Formula, Symmetry, System, Functional, Remark, Result
Ba₃BO₃As, No. 194, selenium dopant on an arsenic site (SeAs), r2SCAN with HSE06 band edges, further charges may be stable, transition level above valence band (+1/0) 2.23 eV; transition level below conduction band (+1/0) 0.06 eV
PaSc₂Na₃Se₆, No. 12, -, r2SCAN, -, largest spin moment within a sphere 1.11 μB
Ag₄La₃Si₄, No. 71, -, r2SCAN, -, elastic constant (C11) 156 GPa; elastic constant (C12) 63.5 GPa; elastic constant (C13) 49.4 GPa; elastic constant (C22) 140 GPa; elastic constant (C23) 45.6 GPa; elastic constant (C33) 167 GPa
C₆H₆FeN₃O₂S, No. 2, -, HSE06, -, theoretical band gap 2.4 eV
Rh₃CoLa₈, No. 166, -, r2SCAN, -, volume 32 Å³ per atom
ordered Cd₀.₅Zn₀.₅S, No. 122, "(102)-oriented surface, top layer S, then Cd₂Zn₂S₂", r2SCAN, -, tensile surface stress averaged over directions 0.1 N/m
Mg₂BaSe₃, No. 71, "(010)-oriented surface, top layer Mg2BaSe3, then Mg2BaSe3, from the bulk band edges", HSE06, -, surface ionization energy 5.3 eV
TlBa2CuO5, P4/mmm, -, r2SCAN, -, net magnetic moment 0.0 μB per atom